According to DFT-PBEsol, Au4 Ta1 (space group I4/m) has a conventional cell volume (10 atoms) of 169.1 Å³.
At the DFT-PBEsol level, Cu1 Fe2 Ru9 (space group P4/mmm) shows a volume of the conventional unit cell of 153.0 Å³ and a number of atoms in the cell of 12.
At the optB88-vdW level, Mg1 Pt2 Sn1 (space group I4/mmm) shows a cell volume V (Z = 2) of 138.3 Å³.
According to DFT-r2SCAN, Sc6AuAl5 (space group Cmmm) has a unit cell volume (Z = 2) of 465.1 Å³ and a volume per atom of 19.38 Å³.